DFT results

Calculations on Ir(001) on BaO-ended BaZrO3(001) (cubic perovskite structure) with r²SCAN+rVV10 yield a spacing of 2.34 Å.

Calculations on a film of Ru (0001) on BaWO₄ (101) (scheelite structure) with r²SCAN+rVV10 yield a spacing of 2.30 Å.

Calculations on Pt(111) on HfO2(110) (polar orthorhombic hafnia structure) with r²SCAN+rVV10 yield a spacing of 2.12 Å.

With r²SCAN+rVV10, we obtain for a film of Sn (100) on CaWO₄ (001) (scheelite structure) a spacing of 2.90 Å.